DFT results

DFT-r2SCAN predicts that MnRh12Ir3 (P4/mmm) has an energy above the convex hull of 15 meV atom⁻¹, a cohesive energy of 5.68 eV per atom, a DOS(E_F) of 1.07 per eV per atom, a bare Sommerfeld coefficient of 40.3 mJ/(mol K²), a density ρ of 14.02 g cm⁻³ and a formation energy per atom including spin-orbit coupling of -0.069 eV per atom.
DFT-r2SCAN gives the zinc manganese selenide Zn3MnSe4 (P-43m) a phonon entropy at 50 K of 38.4 J/(mol K), a phonon entropy at 100 K of 108.0 J/(mol K), a phonon entropy at 200 K of 218.4 J/(mol K), a phonon entropy at 298 K of 292.0 J/(mol K), a phonon entropy at 600 K of 427.2 J/(mol K) and a phonon entropy at 1000 K of 528.8 J/(mol K).